Simulation summary

crystal, space group, theory, result
GeO₈SiZr₂, I4̄, LDA, conventional cell volume 237.6 Å³; number of formula units Z 2
BaGe₂Mg₂, I4/mmm, r2SCAN, unit-cell volume 246.6 Å³; number of formula units Z 2; volume per atom 24.66 Å³
Cd₃Ge₂MgO₈, R3̄m, PET-OMat-S+D3(BJ) (machine-learned potential), "volume of the conventional unit cell (hexagonal axes, 42 atoms) 512.3 Å³; volume per atom 12.20 Å³"
CGaGeV, P3m1, PBE, cell volume 64.03 Å³; number of formula units Z 1